First-principles data

Formula  Symmetry  Method  Result
MnTl₂RbBr₆  P1, no. 1  r2SCAN+U+rVV10  electron mass (at 6° from [10−1]) 1.0 m_e; electron mass (at 18° from [111]) 4.7 m_e; electron mass (at 22° from the normal to the ac plane) 27 m_e
Sm₂PrRb₃Te₆  C2/m, no. 12  r2SCAN+rVV10  electron mass (along b) 0.42 m_e; electron mass (along a) 0.42 m_e; electron mass (normal to the ab plane) 0.72 m_e
Ca2NiRhO6  C2/m  r2SCAN+U  electron mass (along b) 0.76 m_e; electron mass (at 4° from a) 7.1 m_e; electron mass (at 4° from the normal to the ab plane) 49 m_e
Li2Ba3Si2  Pbcm  r2SCAN  electron mass (along c) 0.59 m_e; electron mass (along a) 0.75 m_e; electron mass (along b) 1.3 m_e
Na₂CuAsO₇C  P2₁/m, no. 11  r2SCAN  electron mass (along b) 9.5 m_e; electron mass (at 3° from a) 17 m_e
Tm₂HoNa₃S₆  C2/m, no. 12  r2SCAN  electron mass (along a) 0.48 m_e; electron mass (along b) 0.48 m_e; electron mass (normal to the ab plane) 0.73 m_e
CdCaBaCl₆  P3̄1c, no. 163  r2SCAN+rVV10  electron mass (in the ab plane) 0.61 m_e; electron mass (along c) 0.75 m_e
PbCsPSe₄  Pnma, no. 62  r2SCAN+rVV10  electron mass (along c) 0.56 m_e; electron mass (along b) 0.58 m_e; electron mass (along a) 11 m_e
BaYTe2F  P4/mmm  r2SCAN+rVV10  electron mass (in the ab plane) 0.21 m_e; electron mass (along c) 1.7 m_e
2H-TaLiS₂  -  r2SCAN  electron mass (in the ab plane) 0.62 m_e; electron mass (along c) 0.43 m_e
Rb2NaInO3  Cmme  r2SCAN  electron mass (along a) 0.34 m_e; electron mass (along b) 0.37 m_e; electron mass (along c) 0.37 m_e
MnMg₄Te₄S  I4̄, no. 82  r2SCAN+rVV10  electron mass (in the ab plane) 1.3 m_e; electron mass (along c) 1.5 m_e
RhAgK₂Br₆  P3̄m1, no. 164  r2SCAN+rVV10  electron mass (in the ab plane) 0.71 m_e; electron mass (along c) 5.7 m_e
V₅K₃S₁₀  P1, no. 1  r2SCAN  electron mass (at 10° from a) 2.9 m_e; electron mass (at 9° from [10−1]) 3.8 m_e
PuGaIn₂I₆  R3, no. 146  r2SCAN+rVV10  electron mass (in the ab plane) 10 m_e; electron mass (along c) 9.2 m_e
C₁₄H₁₅NO₂S₂  P2₁, no. 4  r2SCAN+rVV10  electron mass (along b) 12 m_e; electron mass (at 6° from the normal to the bc plane) 16 m_e; electron mass (at 6° from c) 49 m_e
C₈H₁₂NNaO₁₀  P1̄, no. 2  r2SCAN+rVV10  electron mass (at 3° from [1−10]) 3.1 m_e; electron mass (at 2° from [110]) 8.5 m_e
Ga₃TlI₄  Cmmm, no. 65  r2SCAN+rVV10  electron mass (along a) 0.27 m_e; electron mass (along c) 0.31 m_e; electron mass (along b) 0.36 m_e
Co₂TeO₃Cl₂  P2₁/m, no. 11  r2SCAN+U+rVV10  electron mass (along b) 7.7 m_e; electron mass (at 5° from [101]) 38 m_e
C18H16  P21/c  r2SCAN+rVV10  electron mass (at 2° from the normal to the ab plane) 3.1 m_e; electron mass (along b) 5.8 m_e; electron mass (at 2° from a) 22 m_e
TiCrAgS₄  P2/m, no. 10  r2SCAN  electron mass (along b) 0.26 m_e; electron mass (along [10−1]) 1.1 m_e; electron mass (at 24° from the normal to the bc plane) 27 m_e
CuAc₂O₄  I4/mmm, no. 139  r2SCAN  electron mass (in the ab plane) 1.0 m_e
ZrSc₃K₃Se₈  R3̄m, no. 166  r2SCAN+rVV10  electron mass (in the ab plane) 0.73 m_e; electron mass (along c) 1.6 m_e
HoCdRhO4  Imma  r2SCAN  electron mass (along b) 0.42 m_e; electron mass (along c) 0.47 m_e; electron mass (along a) 0.62 m_e
TiP₂O₇  P2₁/c, no. 14  r2SCAN  electron mass (at 6° from a) 2.9 m_e; electron mass (at 6° from the normal to the ab plane) 5.2 m_e; electron mass (along b) 6.3 m_e
BiCeO₂Cl₂  P4mm, no. 99  r2SCAN+U  electron mass (in the ab plane) 0.33 m_e; electron mass (along c) 0.38 m_e
Th₂TlCs₃Te₆  C2/m, no. 12  r2SCAN+rVV10  electron mass (along b) 0.40 m_e; electron mass (along c) 0.72 m_e; electron mass (normal to the bc plane) 32 m_e
Pb₂Ba₃Cl₁₀  R3̄m, no. 166  r2SCAN+rVV10  electron mass (in the ab plane) 0.86 m_e
tusionite (MnSnB₂O₆)  -  r2SCAN+U  electron mass (in the ab plane) 0.52 m_e; electron mass (along c) 1.0 m_e